Calculated properties

Formula; Symmetry; Case; Method; Result
Ag2Al2GeO6; C2/m; electrons; HSE06 + spin-orbit coupling; "thermopower S with 1e+18 carriers/cm³ at 900 K -564 μV K⁻¹; thermopower S with 1e+19 carriers/cm³ at 900 K -366 μV K⁻¹; thermopower S with 1e+20 carriers/cm³ at 900 K -181 μV K⁻¹"
tetragonal NiAgIn₄; P4/mmm; at 1.5 GPa; r2SCAN; "a-axis length 4.392 Å; c-axis lattice parameter 6.595 Å; mass per unit volume 8.170 g/cm³; nearest-neighbor distance averaged over all atoms 2.690 Å; shortest bond length from Ni to its first coordination sphere 2.661 Å; first-shell Ni bond distance (max.) 2.661 Å"